DFT (r2SCAN) run on LaScAg2 (P4/mmm) finished: La 5d orbital occupancy per atom = 2.4, occupied La 5d band center relative to the Fermi level = -1.49 eV, La 4f orbital occupancy per atom = 0.1, occupied La 4f band center relative to the Fermi level = -1.25 eV, Sc 3d orbital occupancy per atom = 1.8, occupied Sc 3d band center relative to the Fermi level = -1.77 eV